{"compound": "CsAg2VSeS3", "space_group": "Pna21", "method": "r2SCAN+rVV10", "unit-cell volume (32 atoms) [Å³]": 862.4}
{"compound": "zirconium titanate", "space_group": "Pmn21", "method": "SevenNet-l3i5 (machine-learned potential)", "unit-cell volume (12 atoms) [Å³]": 143.9}
{"compound": "Ba3Ta4O12", "space_group": "Im-3m", "method": "r2SCANh", "cell volume (Z = 2) [Å³]": 525.9, "volume per atom [Å³]": 13.84}
{"compound": "InBiSe2", "space_group": "R-3m", "method": "PET-OMat-S (machine-learned potential)", "cell volume (hexagonal axes) [Å³]": 354.2, "number of atoms in the cell": 12}